Simulation summary

BaMg2SeS2 (Immm) / DFT (PBEsol) / maximum phonon frequency at Γ (simulation cell): 316.2 cm⁻¹ / ΔE_mix vs. Immm BaMg2S3 and Immm BaMg2Se3: -9.398 meV atom⁻¹
HgIn2Te3Se (Cm) / HSE06 hybrid DFT / maximum phonon frequency at Γ (simulation cell): 193.4 cm⁻¹ / ΔE_mix vs. P-42m HgIn2Se4 and P-42m HgIn2Te4: 6.269 meV atom⁻¹
CsAuZnTe2 (Cmme, #67) / r2SCAN meta-GGA / maximum phonon frequency at Γ (simulation cell): 189.8 cm⁻¹
FeIr3 (P4/mmm, #123), +2.4% biaxial strain in the (110) plane / PET-OMat-S (machine-learned potential) / maximum phonon frequency at Γ (simulation cell): 205.7 cm⁻¹ / strain-induced change in total energy: 25.75 meV atom⁻¹ / mean in-plane stress σ∥ (positive = tensile): 12.21 GPa
SrAl4S7 (C2/c, #15) / SevenNet-l3i5 (machine-learned potential) / maximum phonon frequency at Γ (simulation cell): 487.7 cm⁻¹
clinocervantite (antimony(III,V) oxide) / DFT (PBEsol) / maximum phonon frequency at Γ (simulation cell): 756.7 cm⁻¹
CsGeFBr2 (P21/m, #11) / PET-MAD-S 1.6+D3(BJ) (machine-learned potential) / maximum phonon frequency at Γ (simulation cell): 499.6 cm⁻¹
HfTe (I41md, #109) / r2SCAN meta-GGA / maximum phonon frequency at Γ (simulation cell): 192.9 cm⁻¹
Al2In2AsBi3 (Pmm2, #25) / r2SCAN meta-GGA / maximum phonon frequency at Γ (simulation cell): 312.4 cm⁻¹ / ΔE_mix vs. Pmm2 Al4AsBi3 and Pmm2 In4AsBi3: 6.458 meV atom⁻¹
HgZn3SeTeS2 (Pmm2, #25) / HSE06 hybrid DFT / maximum phonon frequency at Γ (simulation cell): 304.1 cm⁻¹ / ΔE_mix vs. Pmm2 HgZn3SeTe3 and Pmm2 HgZn3SeS3: 20.75 meV atom⁻¹
NaIrSe2 (R-3m, #166) / HISS+SOC / maximum phonon frequency at Γ (simulation cell): 236.8 cm⁻¹